r2SCAN with HSE06 band edges gives N on O's site in Ca2Ge3O8 in C2/m (site 4i at 0.1 0 0.4, in the growth that favours it most) (remark: further charges may be stable) a defect formation energy E^f for a mid-gap Fermi level of 2.72 eV.

r2SCAN+rVV10 with HSE06 band edges predicts that Cl_O in C4H4BrN2NaO3 in C2/c, no. 15 (site 8f at 0.15 0.36 0.86, in equilibrium with the phases into which the crystal would decompose) has a defect formation energy E^f for a mid-gap Fermi level of 2.58 eV.

r2SCAN with HSE06 band edges gives Fe_Mg in MgZn2S3 in Imm2, no. 44 (in the growth that favours it most) a defect formation energy E^f for a mid-gap Fermi level of 0.18 eV.

r2SCAN+rVV10 with HSE06 band edges predicts that N_S in Cu2HgSiTe3S in Cm, no. 8 (in the growth that favours it most) has a defect formation energy E^f for a mid-gap Fermi level of 2.77 eV.

r2SCAN with HSE06 band edges predicts that V_Mg in B1 MgSe (in the growth that favours it most) has a defect formation energy E^f for a mid-gap Fermi level of 0.45 eV.

r2SCAN with HSE06 band edges predicts that V_O in scheelite-type SrCrO4 (in the growth that favours it most) (remark: further charges may be stable) has a defect formation energy E^f for a mid-gap Fermi level of 0.09 eV.

r2SCAN with HSE06 band edges predicts that Al_Zr in wadeite (K2ZrSi3O9) (in the growth that favours it most) (remark: further charges may be stable) has a defect formation energy E^f for a mid-gap Fermi level of 0.34 eV.

r2SCAN+rVV10 with HSE06 band edges predicts that F_Se in Cd2TeSe in I-42d, no. 122 (in the growth that favours it most) has a defect formation energy E^f for a mid-gap Fermi level of 0.90 eV.

r2SCAN+rVV10 with HSE06 band edges predicts that In vacancy in In2AsP in I-42d (in the growth that favours it most) (remark: further charges may be stable) has a defect formation energy E^f for a mid-gap Fermi level of 2.62 eV.